crystal	space group	case	method	result	measured
orthorhombic Co₄SiGe	Pmn2₁	-	PBEsol+DMFT	electronic heat capacity coefficient γ 33.708 mJ/(mol K²)	-
orthorhombic LaBiSb	Cmce	-	r²SCAN+rVV10	energy above hull 27 meV/atom; cohesive energy 4.18 eV/atom; states at Fermi level 0.26 per eV per atom; unenhanced Sommerfeld coefficient 1.83 mJ/(mol K²); density 8.14 g/cm³; formation energy with spin-orbit coupling -0.988 eV/atom	-
tetragonal TbBi₂O₄Br	P4/mmm	-	r2SCAN meta-GGA	vibrational entropy (50 K) 28.8 J/(mol K); vibrational entropy (100 K) 80.8 J/(mol K); vibrational entropy (200 K) 165.6 J/(mol K); vibrational entropy (298 K) 229.6 J/(mol K); vibrational entropy (600 K) 357.6 J/(mol K); vibrational entropy (1000 K) 456.8 J/(mol K)	-
tetragonal MnAgAl₂	P4/mmm	-	r2SCAN meta-GGA	energy above hull 27 meV/atom; cohesive energy 3.50 eV/atom; states at Fermi level 0.26 per eV per atom; unenhanced Sommerfeld coefficient 2.40 mJ/(mol K²); density 6.01 g/cm³	-
monoclinic NaGeTeO₅	C2/c	-	r2SCAN meta-GGA	energy above hull 111 meV/atom; cohesive energy 4.16 eV/atom; states at Fermi level 0.07 per eV per atom; unenhanced Sommerfeld coefficient 1.36 mJ/(mol K²); density 4.78 g/cm³; formation energy with spin-orbit coupling -1.475 eV/atom	-
wolframite InTaO4	P2/c	-	r2SCAN meta-GGA	vibrational entropy (50 K) 7.2 J/(mol K); vibrational entropy (100 K) 28.8 J/(mol K); vibrational entropy (200 K) 75.6 J/(mol K); vibrational entropy (298 K) 116.4 J/(mol K); vibrational entropy (600 K) 205.2 J/(mol K); vibrational entropy (1000 K) 277.8 J/(mol K)	-
MnTa4C2S4	P2/m	-	r2SCAN meta-GGA	energy above hull 23 meV/atom; cohesive energy 6.67 eV/atom; states at Fermi level 0.26 per eV per atom; unenhanced Sommerfeld coefficient 6.7 mJ/(mol K²); density 9.15 g/cm³; formation energy with spin-orbit coupling -1.019 eV/atom	-
tetragonal Y₄Cu₃Bi₈	P4̄m2	-	r²SCAN+rVV10	energy above hull 68 meV/atom; cohesive energy 3.88 eV/atom; states at Fermi level 0.31 per eV per atom; unenhanced Sommerfeld coefficient 10.8 mJ/(mol K²); density 9.60 g/cm³; formation energy with spin-orbit coupling -0.524 eV/atom	-
AgIn5Sn	C2/c	-	r2SCAN meta-GGA	cohesive energy 2.54 eV/atom; states at Fermi level 0.40 per eV per atom; unenhanced Sommerfeld coefficient 6.65 mJ/(mol K²); density 7.43 g/cm³; formation energy with spin-orbit coupling 0.048 eV/atom	-
MnSn	P6/mmm	-	r2SCAN meta-GGA	energy above hull 10 meV/atom; cohesive energy 3.29 eV/atom; states at Fermi level 0.41 per eV per atom; unenhanced Sommerfeld coefficient 1.94 mJ/(mol K²); density 7.18 g/cm³; formation energy with spin-orbit coupling -0.041 eV/atom	-
orthorhombic HfMoFe	Imma	-	r2SCAN meta-GGA	energy above hull 129 meV/atom; cohesive energy 5.63 eV/atom; states at Fermi level 0.68 per eV per atom; unenhanced Sommerfeld coefficient 4.83 mJ/(mol K²); density 11.28 g/cm³; formation energy with spin-orbit coupling -0.085 eV/atom	-
MnRuIrSi	F-43m	-	r2SCAN meta-GGA	energy above hull 10 meV/atom; cohesive energy 5.91 eV/atom; states at Fermi level 0.36 per eV per atom; unenhanced Sommerfeld coefficient 3.40 mJ/(mol K²); density 11.97 g/cm³; formation energy with spin-orbit coupling -0.574 eV/atom	-
rhombohedral PdRhTe₆	R3̄	-	r²SCAN+rVV10	energy above hull 87 meV/atom; cohesive energy 3.39 eV/atom; states at Fermi level 0.53 per eV per atom; unenhanced Sommerfeld coefficient 10.00 mJ/(mol K²); density 8.05 g/cm³; formation energy with spin-orbit coupling -0.233 eV/atom	-
rhombohedral TiHfN₂	R3̄m	at a pressure of 8 GPa	PBEsol+DMFT	electronic heat capacity coefficient γ 4.132 mJ/(mol K²)	-
trigonal MnI₂	P3̄m1	-	r²SCAN+U+rVV10	isochoric heat capacity (50 K) 42.0 J/(mol K); isochoric heat capacity (100 K) 62.7 J/(mol K); isochoric heat capacity (200 K) 71.4 J/(mol K); isochoric heat capacity (298 K) 73.2 J/(mol K); isochoric heat capacity (600 K) 74.4 J/(mol K); isochoric heat capacity (1000 K) 74.7 J/(mol K)	-
Ta3RhIr2	P4/mmm	-	r2SCAN meta-GGA	energy above hull 28 meV/atom; cohesive energy 7.86 eV/atom; states at Fermi level 0.70 per eV per atom; unenhanced Sommerfeld coefficient 9.90 mJ/(mol K²); density 18.09 g/cm³; formation energy with spin-orbit coupling -0.606 eV/atom	-
Zr4IrAu	P4/mmm	-	r2SCAN meta-GGA	energy above hull 54 meV/atom; cohesive energy 6.11 eV/atom; states at Fermi level 0.59 per eV per atom; unenhanced Sommerfeld coefficient 8.28 mJ/(mol K²); density 10.28 g/cm³; formation energy with spin-orbit coupling -0.560 eV/atom	-
tetragonal Sc₅Co₄Pd	P4/mmm	-	PBEsol+DMFT	electronic heat capacity coefficient γ 16.35 mJ/(mol K²)	-
NiBi2 with Au on 2 of 8 Ni sites and Pb on 5 of 16 Bi sites	-	-	r2SCAN meta-GGA	volume change on forming from the elements -9.31 %; heat of formation 0.00960 eV/atom; energy above competing phases 0.030 eV/atom	-
orthorhombic Cu₄Au₁₁Zn₉	Cmmm	-	r2SCAN meta-GGA	energy above hull 30 meV/atom; cohesive energy 2.93 eV/atom; states at Fermi level 0.25 per eV per atom; unenhanced Sommerfeld coefficient 14.2 mJ/(mol K²); density 13.64 g/cm³; formation energy with spin-orbit coupling -0.166 eV/atom	-
hexagonal MoNbS₄	P6̄m2	-	PBEsol+DMFT	electronic heat capacity coefficient γ 6.966 mJ/(mol K²)	-
orthorhombic Mg₁₄HfSn	Amm2	-	r2SCAN meta-GGA	energy above hull 62 meV/atom; cohesive energy 2.10 eV/atom; states at Fermi level 0.43 per eV per atom; unenhanced Sommerfeld coefficient 16.0 mJ/(mol K²); density 2.97 g/cm³; formation energy with spin-orbit coupling -0.001 eV/atom	-
Sr2MnS3	Pnma	-	r2SCAN meta-GGA	vibrational entropy (50 K) 19.2 J/(mol K); vibrational entropy (100 K) 66.0 J/(mol K); vibrational entropy (200 K) 144.6 J/(mol K); vibrational entropy (298 K) 198.6 J/(mol K); vibrational entropy (600 K) 299.4 J/(mol K); vibrational entropy (1000 K) 375.0 J/(mol K)	-
trigonal NbFe₃Ga₂	P3̄m1	(101̄0) surface, 7.1 Å thick layer	PBEsol+DMFT	electronic heat capacity coefficient γ 73.32 mJ/(mol K²)	-
rhombohedral Sc₄Ru₂ZnGa	R3̄m	-	r2SCAN meta-GGA	energy above hull 53 meV/atom; cohesive energy 4.71 eV/atom; states at Fermi level 0.55 per eV per atom; unenhanced Sommerfeld coefficient 10.32 mJ/(mol K²); density 6.21 g/cm³	-
cubic NbAgNi₄	F4̄3m	-	PBEsol+DMFT	electronic heat capacity coefficient γ 11.112 mJ/(mol K²)	-
tetragonal CaRh₂GaSn	P4/nmm	-	r2SCAN meta-GGA	energy above hull 29 meV/atom; cohesive energy 4.53 eV/atom; states at Fermi level 0.47 per eV per atom; unenhanced Sommerfeld coefficient 5.55 mJ/(mol K²); density 7.31 g/cm³; formation energy with spin-orbit coupling -0.710 eV/atom	-
Cu3ScTe4	P-43m	-	r²SCAN+rVV10	energy above hull 116 meV/atom; cohesive energy 3.71 eV/atom; states at Fermi level 0.89 per eV per atom; unenhanced Sommerfeld coefficient 16.88 mJ/(mol K²); density 6.13 g/cm³; formation energy with spin-orbit coupling -0.386 eV/atom	-
Bi15SbO24	P1	-	a learned potential, harmonic, on a structure that the potential relaxed and DFT didn't	ratio of the lowest phonon gap's upper edge to its lower (1 if there is no gap) by a learned potential 1.02; zero-point energy by a learned potential 52.2 meV per atom; vibrational entropy at 298 K by a learned potential 1124 J/(mol K)	-
orthorhombic Sc₂InIrO₈	Cmmm	-	r2SCAN meta-GGA	vibrational entropy (50 K) 13 J/(mol K); vibrational entropy (100 K) 53 J/(mol K); vibrational entropy (200 K) 145 J/(mol K); vibrational entropy (298 K) 227 J/(mol K); vibrational entropy (600 K) 407 J/(mol K); vibrational entropy (1000 K) 553 J/(mol K)	-
NiCuZn2	Pmmn	-	r2SCAN meta-GGA	energy above hull 13 meV/atom; cohesive energy 3.04 eV/atom; states at Fermi level 0.37 per eV per atom; unenhanced Sommerfeld coefficient 3.44 mJ/(mol K²); density 8.76 g/cm³	-
β-FeB	-	-	PBEsol+DMFT	electronic heat capacity coefficient γ 20.04 mJ/(mol K²)	Sommerfeld coefficient 10.33 mJ/(mol K²)